{"formula": "SrMgSi4", "sg": "No. 191", "xc": "WC", "remark": "doubtful: it includes the strain energy of another functional's geometry", "enthalpy of formation [eV/atom]": -0.1}
{"formula": "GaAl3N3P", "sg": "No. 38", "xc": "r²SCAN", "enthalpy of formation [eV/atom]": -1.0}
{"formula": "Sc3IrCu2Al3", "sg": "No. 189", "xc": "MACE-MPA-0 (machine-learned potential)", "enthalpy of formation [eV/atom]": -0.6}
{"formula": "NaBa3CaSiS4", "sg": "No. 82", "xc": "r²SCAN", "enthalpy of formation [eV/atom]": -1.9}